According to r2SCAN, the (010) surface of Rh4NiZn [C2/m] (7.9 Å film) has an electron work function of 4.23 eV.